DFT results

DFT (r2SCAN) run on Zr2N (space group P42/mnm) finished: magnetic moment = 0.00 μB per formula unit
hybrid DFT (HSE06) run on Ge2NpPt2 (space group I4/mmm, #139) (remark: not the ground state; doubtful: it relaxed to a cell whose proportions differ from the given one's by over 8%) finished: net magnetic moment = 4.33 μB/formula unit
r²SCAN+U run on O2-type CoLiO2 finished: total magnetic moment = 0.00 μB per formula unit
r²SCAN+rVV10 run on CaLu2Se4 (space group P2/m, #10) finished: total spin moment per formula unit = 0.00 μB
DFT (r2SCAN) run on BiI6Li2Y (space group P21/m, #11) finished: magnetic moment = 0.00 μB per formula unit
DFT (r2SCAN) run on Co5Mn3 (space group Cmmm, #65) finished: total spin moment = 18.09 μB/formula unit
r²SCAN+rVV10 run on Ti2O3(CNO)2 (space group Cm) finished: total magnetic moment = 0.00 μB/formula unit
r²SCAN+D3 run on olivine-type LiNiO4P (remark: in its own antiferromagnetic order) finished: net magnetic moment = 0.00 μB per formula unit
DFT (PBEsol) run on CuPt (space group P-6m2, #187) finished: total spin moment per formula unit = 0.00 μB
rVV10 run on NbCo2 (space group P63/mmc) finished: net moment = 0.33 μB/formula unit
r²SCAN+U+rVV10 run on trirutile O6Ta2V finished: total magnetic moment = 0.00 μB/formula unit
r²SCAN+U run on tetragonal perovskite BiCoO3 finished: magnetic moment per formula unit = 0.00 μB